Computed values

formula, functional, remark, result
SiO2(001) (P41212)/InGaN2(010) [wurtzite (10-10)] interface, r2SCAN+rVV10, -, work of separation per unit area 2.50 J/m²; closest atomic contact across the interface 1.73 Å; dipole-induced potential shift at the interface 2.82 eV
"CaMg2Sb2(10-11)/rhombohedral Al2O3(0001) interface, fit 2", r2SCAN+rVV10, -, work of separation per unit area 1.53 J/m²; closest atomic contact across the interface 2.07 Å; dipole-induced potential shift at the interface 0.260 eV
"triclinic HfZrO4(101) [baddeleyite (-101)]/RuIn3(101) interface, fit 4", r2SCAN+rVV10, -, work of separation per unit area 1.37 J/m²; closest atomic contact across the interface 2.24 Å; dipole-induced potential shift at the interface -0.585 eV
Fm-3m ThN(111) on P63/mmc Mg(0001), r2SCAN+rVV10, -, work of separation per unit area 1.59 J/m²; closest atomic contact across the interface 2.08 Å; work function of ThN minus that of Mg 0.802 eV
ZnSiAs2(110)/cubic La2O3(110) interface, r2SCAN+rVV10, -, work of separation per unit area 1.60 J/m²; closest atomic contact across the interface 1.65 Å; dipole-induced potential shift at the interface 3.24 eV
Sb(0001) deposited on Al2O3(01−12) (corundum type), r2SCAN+rVV10, this method failed a lab check: a work of adhesion's change between two substrates, interface separation energy 0.430 J/m²; adhesion work (no more than twice the surface energy of the metal) 0.428 J/m²; Young's contact angle 65.0 degrees
Cmcm YSi(010) on Pm-3m SrMg(110), r2SCAN+rVV10, -, work of separation per unit area 1.05 J/m²; closest atomic contact across the interface 2.71 Å; work function of YSi minus that of SrMg -0.430 eV
InSb(111)A/cubic HfO2(111) interface, r2SCAN+rVV10, -, work of separation per unit area 0.415 J/m²; closest atomic contact across the interface 2.39 Å